First-principles data

formula	symmetry	functional	remark	result
YAg2	I4/mmm	HSE06	-	unit cell volume 129.7 Å³; number of formula units Z 2
B-tantalum pentoxide	-	PBE	-	unit cell volume (Z = 4) 346.9 Å³
LiAg5Br6	P3m1	r2SCAN+rVV10	-	unit cell volume 324.8 Å³; number of atoms in the cell 12; volume per atom 27.07 Å³
CaMn2(OH)8	I41/a	r2SCAN+U+rVV10	-	unit cell volume (Z = 4) 612.6 Å³
HoMoBS	P63mc	PBE	-	unit cell volume 126.7 Å³; number of formula units Z 2; volume per atom 15.84 Å³
ordered SbSeI0.5Cl0.5	C2/m	r2SCAN+D3(BJ)	-	unit cell volume 737.3 Å³; number of atoms in the cell 24; volume per atom 30.72 Å³
BaMg2O3	Immm	PBEsol	-	unit cell volume (12 atoms) 157.0 Å³; volume per atom 13.08 Å³
Ba2SOCl2	C2	LDA	-	unit cell volume (Z = 2) 319.5 Å³
RuNi2Pt2Pd	I-4m2	HSE12	doubtful: the cells may be in different spin or electronic states, so their differences needn't come from the stated change	unit cell volume 338.6 Å³; number of formula units Z 4; volume per atom 14.11 Å³
FeS (iron(II) sulfide)	P63/mmc	BLYP	-	unit cell volume 52.78 Å³; number of atoms in the cell 4; volume per atom 13.19 Å³
ordered PbSe0.25S0.5Te0.25	C2/m	PET-MAD-S 1.6 (machine-learned potential)	-	unit cell volume (16 atoms) 471.0 Å³
Mg4Ga3	P63/m	r2SCAN	-	unit cell volume (14 atoms) 271.7 Å³; volume per atom 19.41 Å³
TiRu2Ge	Fm-3m	r2SCAN	-	unit cell volume 220.3 Å³; number of atoms in the cell 16
CdHg3Pb2Si2P8	C2	PBEsol	-	unit cell volume (32 atoms) 758.8 Å³
RbAgBr2	P4/nmm	r2SCAN+D3(BJ)-ATM	-	unit cell volume (8 atoms) 267.6 Å³; volume per atom 33.45 Å³
Tb2Ti2O7 (terbium titanate)	Fd-3m	r2SCAN	-	unit cell volume (88 atoms) 1036 Å³; volume per atom 11.77 Å³
SnMoN	Pmc21	r2SCAN+rVV10	-	unit cell volume (78 atoms) 1207 Å³
DyNi4As2	P42/mnm	r2SCAN	-	unit cell volume (Z = 2) 193.2 Å³
TaCoAl5	P4/mmm	HSE06	-	unit cell volume 105.5 Å³; number of atoms in the cell 7; volume per atom 15.07 Å³
K4BeAs2	R-3m	r2SCAN+rVV10	-	unit cell volume (hexagonal axes) 706.9 Å³; number of formula units Z 3
HfWAg	P4/nmm	r2SCAN	-	unit cell volume (6 atoms) 107.2 Å³; volume per atom 17.87 Å³
Cu3TaSe2S2	Cmm2	r2SCAN	-	unit cell volume (16 atoms) 347.2 Å³; volume per atom 21.70 Å³
In2AlAs2Sb	P-3m1	PBEsol	-	unit cell volume 135.9 Å³; number of formula units Z 1
Al35As36P	P-3m1	r2SCAN	-	unit cell volume 1302 Å³; number of formula units Z 1